DFT results

Task: estimate the r²SCAN result for HfTiTa14 (space group Cmmm).
Answer: resistivity–mean free path product along the worst axis 8.64 ×10⁻¹⁶ Ω m²

Task: estimate the r²SCAN result for FeRh3 (space group Cmmm).
Answer: resistivity–mean free path product along the worst axis 8.90 ×10⁻¹⁶ Ω m²